We ran PET-OMat-S (machine-learned potential) on ordered AlP0.25As0.5Sb0.25 [No. 25] and found that its VRH shear modulus G is 36.94 GPa and its Young's modulus (Voigt–Reuss–Hill average) is 93.11 GPa. We ran PET-OMat-S+D3(BJ) (machine-learned potential) on Ga2AlBN4 [No. 111] and found that its VRH shear modulus G is 141.2 GPa, its Young's modulus (Voigt–Reuss–Hill average) is 348.7 GPa, its second-order elastic constant C11 is 358.2 GPa, its second-order elastic constant C12 is 149.6 GPa, its second-order elastic constant C13 is 157.9 GPa and its second-order elastic constant C33 is 322.0 GPa.